DFT results

Q: What does DFT-r2SCAN give for Ca2ScGaO (space group #123)?
A: The plasma energy is 0.92 eV, the √⟨v_F²⟩ is 2.16 ×10⁵ m/s, the ρλ is 144 ×10⁻¹⁶ Ω m², the lowest plasma frequency ωp is 0.75 eV, the largest principal plasma frequency is 0.99 eV and the product of bulk resistivity and mean free path (ρ0λ) along the optimal axis is 127 ×10⁻¹⁶ Ω m².

Task: estimate the DFT-r2SCAN result for AgZn2Al6 (space group C2/c).
Answer: plasma energy 6.95 eV, √⟨v_F²⟩ 9.58 ×10⁵ m/s, ρλ 10.4 ×10⁻¹⁶ Ω m², lowest plasma frequency ωp 6.34 eV, largest principal plasma frequency 7.55 eV and product of bulk resistivity and mean free path (ρ0λ) along the optimal axis 9.24 ×10⁻¹⁶ Ω m²

Task: estimate the DFT-r2SCAN result for Tb2Ni2In (space group P4/mbm).
Answer: plasma energy 3.89 eV, √⟨v_F²⟩ 4.45 ×10⁵ m/s, ρλ 15.5 ×10⁻¹⁶ Ω m², lowest plasma frequency ωp 3.58 eV, largest principal plasma frequency 4.45 eV and product of bulk resistivity and mean free path (ρ0λ) along the optimal axis 12.8 ×10⁻¹⁶ Ω m²

Task: estimate the DFT-r2SCAN result for Ti2VIr2CuAl2 (space group P-4m2).
Answer: plasma energy 2.43 eV, √⟨v_F²⟩ 3.80 ×10⁵ m/s, ρλ 35.6 ×10⁻¹⁶ Ω m², lowest plasma frequency ωp 2.42 eV, largest principal plasma frequency 2.44 eV and product of bulk resistivity and mean free path (ρ0λ) along the optimal axis 34.1 ×10⁻¹⁶ Ω m²

Task: estimate the DFT-r2SCAN result for PdAl6Si2 (space group P-62m).
Answer: plasma energy 5.70 eV, √⟨v_F²⟩ 8.64 ×10⁵ m/s, ρλ 14.8 ×10⁻¹⁶ Ω m², lowest plasma frequency ωp 4.65 eV, largest principal plasma frequency 7.37 eV and product of bulk resistivity and mean free path (ρ0λ) along the optimal axis 9.82 ×10⁻¹⁶ Ω m²

Q: What does DFT-r2SCAN give for SrMg11Zn (space group #12)?
A: The plasma energy is 4.39 eV, the √⟨v_F²⟩ is 6.81 ×10⁵ m/s, the ρλ is 18.7 ×10⁻¹⁶ Ω m², the lowest plasma frequency ωp is 4.00 eV, the largest principal plasma frequency is 5.03 eV and the product of bulk resistivity and mean free path (ρ0λ) along the optimal axis is 15.4 ×10⁻¹⁶ Ω m².

Task: estimate the r2SCAN+rVV10 result for Cs4K3BaCl8 (space group #166).
Answer: plasma energy 1.77 eV, √⟨v_F²⟩ 3.59 ×10⁵ m/s, ρλ 57.2 ×10⁻¹⁶ Ω m², lowest plasma frequency ωp 1.73 eV, largest principal plasma frequency 1.79 eV and product of bulk resistivity and mean free path (ρ0λ) along the optimal axis 56.2 ×10⁻¹⁶ Ω m²

Task: estimate the DFT-r2SCAN result for LaScMgZn (space group P4mm).
Answer: plasma energy 2.74 eV, √⟨v_F²⟩ 2.83 ×10⁵ m/s, ρλ 21.3 ×10⁻¹⁶ Ω m², lowest plasma frequency ωp 2.61 eV, largest principal plasma frequency 2.81 eV and product of bulk resistivity and mean free path (ρ0λ) along the optimal axis 20.3 ×10⁻¹⁶ Ω m²

Q: What does DFT-r2SCAN give for ordered Sr1.5Ca0.5Au3Sn2 (space group #166)?
A: The plasma energy is 3.34 eV, the √⟨v_F²⟩ is 5.36 ×10⁵ m/s, the ρλ is 25.7 ×10⁻¹⁶ Ω m², the lowest plasma frequency ωp is 2.52 eV, the largest principal plasma frequency is 3.68 eV and the product of bulk resistivity and mean free path (ρ0λ) along the optimal axis is 21.4 ×10⁻¹⁶ Ω m².

Q: What does DFT-r2SCAN give for Ru2TiSn (space group #123)?
A: The plasma energy is 0.69 eV, the √⟨v_F²⟩ is 3.57 ×10⁵ m/s, the ρλ is 435 ×10⁻¹⁶ Ω m², the lowest plasma frequency ωp is 0.56 eV, the largest principal plasma frequency is 0.75 eV and the product of bulk resistivity and mean free path (ρ0λ) along the optimal axis is 417 ×10⁻¹⁶ Ω m².

Q: What does DFT-r2SCAN give for ScNi3Al9 (space group #155)?
A: The plasma energy is 3.30 eV, the √⟨v_F²⟩ is 6.30 ×10⁵ m/s, the ρλ is 29.4 ×10⁻¹⁶ Ω m², the lowest plasma frequency ωp is 2.92 eV, the largest principal plasma frequency is 3.48 eV and the product of bulk resistivity and mean free path (ρ0λ) along the optimal axis is 26.5 ×10⁻¹⁶ Ω m².

Task: estimate the DFT-r2SCAN result for Y4HfCo5 (space group #123).
Answer: plasma energy 2.75 eV, √⟨v_F²⟩ 3.59 ×10⁵ m/s, ρλ 24.9 ×10⁻¹⁶ Ω m², lowest plasma frequency ωp 1.83 eV, largest principal plasma frequency 3.11 eV and product of bulk resistivity and mean free path (ρ0λ) along the optimal axis 19.5 ×10⁻¹⁶ Ω m²

Q: What does DFT-r2SCAN give for Sr2Zn2Si (space group C2/m)?
A: The plasma energy is 2.26 eV, the √⟨v_F²⟩ is 3.64 ×10⁵ m/s, the ρλ is 37.7 ×10⁻¹⁶ Ω m², the lowest plasma frequency ωp is 1.74 eV, the largest principal plasma frequency is 2.72 eV and the product of bulk resistivity and mean free path (ρ0λ) along the optimal axis is 28.0 ×10⁻¹⁶ Ω m².

Q: What does DFT-r2SCAN give for Ba2Pt2Ga (space group C2/c)?
A: The plasma energy is 1.87 eV, the √⟨v_F²⟩ is 4.16 ×10⁵ m/s, the ρλ is 64.1 ×10⁻¹⁶ Ω m², the lowest plasma frequency ωp is 1.46 eV, the largest principal plasma frequency is 2.28 eV and the product of bulk resistivity and mean free path (ρ0λ) along the optimal axis is 45.0 ×10⁻¹⁶ Ω m².

Q: What does DFT-r2SCAN give for Sc4NiRh2Pt (space group #166)?
A: The plasma energy is 3.87 eV, the √⟨v_F²⟩ is 4.50 ×10⁵ m/s, the ρλ is 15.8 ×10⁻¹⁶ Ω m², the lowest plasma frequency ωp is 3.71 eV, the largest principal plasma frequency is 3.95 eV and the product of bulk resistivity and mean free path (ρ0λ) along the optimal axis is 15.6 ×10⁻¹⁶ Ω m².

Task: estimate the DFT-r2SCAN result for Mg4PdGa3 (space group #123).
Answer: plasma energy 7.45 eV, √⟨v_F²⟩ 10.6 ×10⁵ m/s, ρλ 10.0 ×10⁻¹⁶ Ω m², lowest plasma frequency ωp 7.39 eV, largest principal plasma frequency 7.48 eV and product of bulk resistivity and mean free path (ρ0λ) along the optimal axis 9.86 ×10⁻¹⁶ Ω m²

Q: What does r2SCAN+rVV10 give for Ba6P2NS (space group #14)?
A: The plasma energy is 0.85 eV, the √⟨v_F²⟩ is 1.92 ×10⁵ m/s, the ρλ is 138 ×10⁻¹⁶ Ω m², the lowest plasma frequency ωp is 0.77 eV, the largest principal plasma frequency is 0.99 eV and the product of bulk resistivity and mean free path (ρ0λ) along the optimal axis is 107 ×10⁻¹⁶ Ω m².

Task: estimate the DFT-r2SCAN result for RuPt5 (space group #12).
Answer: plasma energy 4.86 eV, √⟨v_F²⟩ 3.11 ×10⁵ m/s, ρλ 7.23 ×10⁻¹⁶ Ω m², lowest plasma frequency ωp 3.95 eV, largest principal plasma frequency 6.16 eV and product of bulk resistivity and mean free path (ρ0λ) along the optimal axis 4.71 ×10⁻¹⁶ Ω m²

Task: estimate the DFT-r2SCAN result for YPdSn3 (space group #65).
Answer: plasma energy 3.85 eV, √⟨v_F²⟩ 7.41 ×10⁵ m/s, ρλ 26.6 ×10⁻¹⁶ Ω m², lowest plasma frequency ωp 2.09 eV, largest principal plasma frequency 4.51 eV and product of bulk resistivity and mean free path (ρ0λ) along the optimal axis 19.2 ×10⁻¹⁶ Ω m²

Q: What does DFT-r2SCAN give for SrMg4Rh2 (space group #136)?
A: The plasma energy is 4.28 eV, the √⟨v_F²⟩ is 6.12 ×10⁵ m/s, the ρλ is 17.8 ×10⁻¹⁶ Ω m², the lowest plasma frequency ωp is 4.05 eV, the largest principal plasma frequency is 4.39 eV and the product of bulk resistivity and mean free path (ρ0λ) along the optimal axis is 17.7 ×10⁻¹⁶ Ω m².

Task: estimate the DFT-r2SCAN result for LaIr2Zn9 (space group I41/amd).
Answer: plasma energy 3.34 eV, √⟨v_F²⟩ 4.08 ×10⁵ m/s, ρλ 19.3 ×10⁻¹⁶ Ω m², lowest plasma frequency ωp 3.25 eV, largest principal plasma frequency 3.38 eV and product of bulk resistivity and mean free path (ρ0λ) along the optimal axis 18.7 ×10⁻¹⁶ Ω m²

Q: What does DFT-r2SCAN give for ZrNbSn (space group #139)?
A: The plasma energy is 3.86 eV, the √⟨v_F²⟩ is 4.91 ×10⁵ m/s, the ρλ is 17.1 ×10⁻¹⁶ Ω m², the lowest plasma frequency ωp is 3.43 eV, the largest principal plasma frequency is 4.05 eV and the product of bulk resistivity and mean free path (ρ0λ) along the optimal axis is 16.0 ×10⁻¹⁶ Ω m².

Task: estimate the DFT-r2SCAN result for La3Ru2Zn (space group P4/mmm).
Answer: plasma energy 4.33 eV, √⟨v_F²⟩ 4.62 ×10⁵ m/s, ρλ 13.3 ×10⁻¹⁶ Ω m², lowest plasma frequency ωp 3.17 eV, largest principal plasma frequency 4.80 eV and product of bulk resistivity and mean free path (ρ0λ) along the optimal axis 10.8 ×10⁻¹⁶ Ω m²

Task: estimate the DFT-r2SCAN result for Pt6Cu2In (space group P42/mnm).
Answer: plasma energy 3.76 eV, √⟨v_F²⟩ 4.02 ×10⁵ m/s, ρλ 15.4 ×10⁻¹⁶ Ω m², lowest plasma frequency ωp 3.70 eV, largest principal plasma frequency 3.87 eV and product of bulk resistivity and mean free path (ρ0λ) along the optimal axis 13.2 ×10⁻¹⁶ Ω m²